Al17O21N3 (No. 1) by DFT-r2SCAN → m* of holes at 7° from the normal to (001) 5.9 m0, hole mass m_h at 40° off the b-axis 8.3 m0, hole effective mass at 40 degrees from the crystallographic a direction 37 m0
α-Al2O3, O–F complex (O_i–F_O) by DFT-HSE06 (remark: F_O–O_i(-1) has rearranged away from the named sites) → total magnetic moment in charge state -1 0 μB
Mg6Si2N (No. 225) by DFT (LDA) (remark: doubtful: it includes the strain energy of another functional's geometry) → E_f -0.3 eV/atom
MgB12H12 (No. 148) by DFT-r2SCAN → bulk modulus 12 GPa
Fe9Co4 (No. 87), u: 6.2, double counting: fixed, bands: r2scan, kelvin: 600 by r²SCAN+DMFT at 600 K with U = 6.2 eV and a fixed double counting → magnetic-ion contribution to the states at the poorer edge of the DMFT gap (0 if there is no gap or a wide band sets it) 0.00 %
NdNbO4 (C2/c) by DFT-r2SCAN → stiffness coefficient c11 193 GPa, stiffness coefficient c12 56.9 GPa, stiffness coefficient c13 125 GPa, stiffness coefficient c22 197 GPa, stiffness coefficient c23 98.6 GPa, stiffness coefficient c33 262 GPa
HfSnPtSe5S (No. 1) by DFT-r2SCAN (remark: doubtful) → electron effective mass 0.72 m0
Mg5MnRh6 (No. 65) by DFT-r2SCAN → ρλ figure of merit along the worst transport axis 14.6 ×10⁻¹⁶ Ω m²
In2Ti2O7 (No. 227), element: O by r²SCAN, initial state alone → site-averaged O 1s BE (initial-state approximation) 526.91 eV, range of initial-state O 1s binding energies across sites 1.67 eV
RhTe3 (Im-3) by DFT-r2SCAN → volume per atom 28 Å³ per atom
tetragonal Ga2AsP (100) [zincblende (110)]/cubic La2O3 (110) stack by r²SCAN+rVV10 with HSE06 band edges → valence band offset E_v(film) − E_v(substrate) 2.66 eV, conduction band offset E_c(film) − E_c(substrate) -0.49 eV
CaNi3RhC (P6/mmm) by DFT-r2SCAN → distance between the nearest nickel and carbon atoms 1.93 Å, distance between the nearest nickel and rhodium atoms 2.61 Å, distance between the nearest calcium and nickel atoms 2.82 Å, distance between the nearest calcium and rhodium atoms 2.91 Å
amorphous-SiO2/mostly crystalline HfO2 interface with an oxide layer of Tl and Al in a 75:25 ratio by DFT-r2SCAN (remark: a learned potential made the glass) → V_th shift -1.077 V, added thickness 2.556 Å, E_form per cation w.r.t. crystalline oxide -0.474 eV
TaTcIrAl (No. 131) by PET-OMAD-S (machine-learned potential) → bulk modulus 248 GPa
NiPd5Al6 (No. 71) by DFT-r2SCAN → bulk modulus 171 GPa
Al2BiSb (I-42d) by DFT-r2SCAN → temperature derivative of the conduction band minimum energy at 300 K without thermal expansion -0.15 meV/K, CBM ZPR (fixed lattice) -15 meV, electron–phonon renormalisation of the conduction band minimum at 300 K with fixed lattice parameters -49 meV
AcCrO3 (Pm-3m) by r²SCAN+U → n-type DOS effective mass 4.3 m0, electron effective density of states (Nc) at 300 K 2.2e+20 per cm³, E(next same-spin CB) − E(lowest CB) 0.00 eV, hole effective mass 3.8 m0, density of states effective mass of holes 15 m0, VB effective density of states at 300 K 1.5e+21 per cm³
ScLa2Ga3 (No. 123) by WC → density of states within about 0.2 eV of the Fermi energy 0.611 states/eV per atom
Zn(AsF6)2 (No. 2), evaluated at temperature T = 300 K by r²SCAN+rVV10 → median MFP of heat-carrying phonons 10 nm, thermal-conductivity-weighted median phonon group velocity 1.9 km/s, median τ of heat-carrying phonons 4.8 ps
Zr3TiO8 (No. 121), Ca incorporated on the Zr sublattice (Ca_Zr) by the study of a defect (r²SCAN, against HSE06's band edges, with one trapped carrier's self-interaction removed) → energy of formation of the defect with the Fermi energy at the gap centre, in the growth limit that favours it 0.50 eV
orthorhombic Gd2Si2O7 (No. 62) by DFT-r2SCAN → hole mass along the b-axis 2.2 m0, hole effective mass along the c axis 4.2 m0
Ti3VPt4Si4 (No. 215) by DFT-r2SCAN → modulus of rigidity (G) 74 GPa, Young's modulus E 194 GPa
Sc5Zn4Al (No. 123) by DFT-r2SCAN → bulk modulus 82 GPa
NaCSO3Cl3·H2O (No. 14) by r²SCAN+rVV10 → stiffness coefficient c11 23.9 GPa, stiffness coefficient c12 10.7 GPa, stiffness coefficient c13 11.4 GPa, stiffness coefficient c22 42.8 GPa, stiffness coefficient c23 13.9 GPa, stiffness coefficient c33 26.4 GPa